Computed values

Li4Ba3Ti2N6 in P21/c by r2SCANh -> unit cell volume (Z = 2) 446.7 Å³